Computed values

| compound | symmetry | functional | result |
|---|---|---|---|
| Sr2PdScO6 | P2_1/c | DFT (r2SCAN) | shortest Pd–O distance 1.96 Å; shortest Sc–O distance 2.06 Å; shortest Sr–O distance 2.56 Å |
| Cu3Mo2O8(OH)2 | P2_1/c | DFT (r2SCAN) | shortest O–H distance 0.98 Å; shortest Mo–O distance 1.75 Å; shortest Cu–O distance 1.91 Å |
| W7Cr | R-3m | DFT (r2SCAN) | shortest W–Cr distance 2.68 Å |
| U2Ti3Si4 | P2_1/c | DFT (r2SCAN) | nearest-neighbour Si–Si distance 2.48 Å; shortest Ti–Si distance 2.59 Å; shortest U–Si distance 2.84 Å |
| Ba2CuAl | Amm2 | DFT (r2SCAN) | shortest Cu–Al distance 2.42 Å; shortest Ba–Al distance 3.38 Å; shortest Ba–Cu distance 3.41 Å |
| AcAg2HgF8 | P-1 | DFT (r2SCAN) | shortest Ag–F distance 2.22 Å; shortest Hg–F distance 2.27 Å; shortest Ac–F distance 2.47 Å |
| Ni12SiSb3 | P4/mmm | DFT (r2SCAN) | nearest-neighbour Ni–Ni distance 2.44 Å; shortest Ni–Si distance 2.44 Å; shortest Ni–Sb distance 2.58 Å |
| Ca3Fe2Mo2O12 | P1 | r2SCAN+U | shortest Mo–O distance 1.81 Å; shortest Fe–O distance 1.94 Å; shortest Ca–O distance 2.32 Å |
| Mg2PdPt9 | P4/mmm | DFT (r2SCAN) | shortest Mg–Pt distance 2.77 Å; shortest Pd–Pt distance 2.77 Å; nearest-neighbour Pt–Pt distance 2.77 Å |
| ZnFeP2O7 | P2_1/c | r2SCAN+U | shortest P–O distance 1.50 Å; shortest Zn–O distance 1.95 Å; shortest Fe–O distance 2.04 Å |
| Dy2Pd2Cd | P4/mbm | DFT (r2SCAN) | nearest-neighbour Pd–Pd distance 2.79 Å; shortest Dy–Pd distance 2.84 Å; shortest Pd–Cd distance 3.01 Å |
| Ti3ZnC | Cmcm | DFT (r2SCAN) | shortest Ti–C distance 2.10 Å; shortest Ti–Zn distance 2.70 Å |